DFT results

We ran GGA-PBEsol on ZnSnS (space group P21/m) and found that its unit cell volume is 129.6 Å³, its number of atoms in the cell is 6 and its volume per atom is 21.59 Å³.
We ran PET-OMat-S (machine-learned potential) on CrIr5 (space group P-62m) and found that its unit cell volume (Z = 1) is 84.24 Å³.
We ran r²SCANh on NbO₄Tl₃ (space group Imm2, orthorhombic) and found that its unit cell volume (16 atoms) is 341.9 Å³.
When BCuRh₂Sc (space group P4/mmm, tetragonal) is calculated with PET-MAD-S 1.6 (machine-learned potential), the unit cell volume is 66.83 Å³ and the number of atoms in the cell is 5.
When GeHf₄Sn₃ (space group P4̄3m, cubic) is calculated with GGA-PBEsol, the unit cell volume is 255.7 Å³ and the number of formula units Z is 1.
We ran BEEF-vdW on CoGa₂ (space group P4/mmm, tetragonal) and found that its unit cell volume (3 atoms) is 46.03 Å³.
When NiO₃Ta (space group P1̄, triclinic) is calculated with r²SCAN+U, the unit cell volume is 109.5 Å³ and the number of atoms in the cell is 10.
We ran DFT-LDA on SbScSeTe₂ (space group C2/m, monoclinic) and found that its unit cell volume is 561.6 Å³ and its number of atoms in the cell is 20.
When A15 PtTa₃ is calculated with PET-OMAD-S (machine-learned potential), the unit cell volume is 135.0 Å³ and the number of atoms in the cell is 8.
We ran GGA-PBEsol on H₃LiO₆Se₂ (space group Pc, monoclinic) and found that its unit cell volume is 254.4 Å³ and its number of atoms in the cell is 24.
We ran r²SCAN on Be₂CGeN₄ (space group I4̄, tetragonal) and found that its unit cell volume is 122.1 Å³ and its number of formula units Z is 2.
We ran r²SCAN on Co₃Fe₂Ni (space group Cmmm, orthorhombic) and found that its unit cell volume is 134.0 Å³ and its number of formula units Z is 2.
We ran r²SCAN on K₂Na₂SeTe (space group P4mm, tetragonal) and found that its unit cell volume is 191.0 Å³ and its number of formula units Z is 1.
When Li₃LuRh₄ (space group Cmmm, orthorhombic) is calculated with r²SCAN, the unit cell volume is 223.8 Å³ and the number of formula units Z is 2.
We ran GGA-PBEsol on CGeSi₆ (space group Cm, monoclinic) and found that its unit cell volume is 278.8 Å³, its number of formula units Z is 2 and its volume per atom is 17.43 Å³.
We ran r²SCAN on Al₂La₃Sn₃ (space group Cmcm, orthorhombic) and found that its unit cell volume is 884.2 Å³, its number of formula units Z is 4 and its volume per atom is 27.63 Å³.
We ran DFT-LDA on SeTe₇W₄ (space group P3m1, trigonal) and found that its unit cell volume is 285.2 Å³ and its number of formula units Z is 1.
When LaZn (space group Pm3̄m, cubic) is calculated with GGA-PBEsol, the unit cell volume is 50.16 Å³ and the number of formula units Z is 1.
When BaMgGa (space group P4/nmm) is calculated with PET-OMAD-S (machine-learned potential), the unit cell volume (6 atoms) is 176.8 Å³ and the volume per atom is 29.47 Å³.
We ran PBEsol+SOC on PTh (space group Pm3̄m, cubic) and found that its unit cell volume is 43.11 Å³ and its number of formula units Z is 1.
We ran DFT-LDA on cubic GeTe (space group Fm3̄m, cubic) and found that its unit cell volume (Z = 4) is 201.0 Å³.
When Cl₇FeS (space group P1, triclinic) is calculated with rev-vdW-DF2, the unit cell volume is 460.3 Å³ and the number of formula units Z is 2.
When CsCl-type HfOs is calculated with GGA-PBEsol, the unit cell volume (Z = 1) is 33.37 Å³.
We ran GGA-PBE on HMo (space group P4₂/mmc, tetragonal) and found that its unit cell volume (Z = 2) is 38.04 Å³ and its volume per atom is 9.509 Å³.